Computed values

LaAu2Ge [#194] by DFT (r2SCAN) => electrons per atom (filled shells, Ge 4s) 1.6, band centre from the Fermi level (filled shells, Ge 4s) -8.10 eV, electrons per atom (filled shells, Ge 4p) 3.0, band centre from the Fermi level (filled shells, Ge 4p) -2.73 eV
Ag4Mg2F9 [C2/c] by DFT (r2SCAN) => formation energy -2.20 eV/atom